First-principles data

With r2SCAN+U, we obtain for VO2 (space group Cmcm) an energy of formation of -2.4 eV/atom. In the lab, V2O4 (P21/c) shows a formation enthalpy of -344 kcal/mol (298 K).

With r2SCAN meta-GGA, we obtain for TiPt2Zn3 (space group C2/m) an energy of formation of -0.6 eV/atom.

With DFT (PBEsol), we obtain for BaAg2Sn3 (space group P6/mmm) an energy of formation of -0.3 eV/atom.

Calculations on Nb2CrRu (space group Fm-3m) with TM yield an energy of formation of -0.2 eV/atom.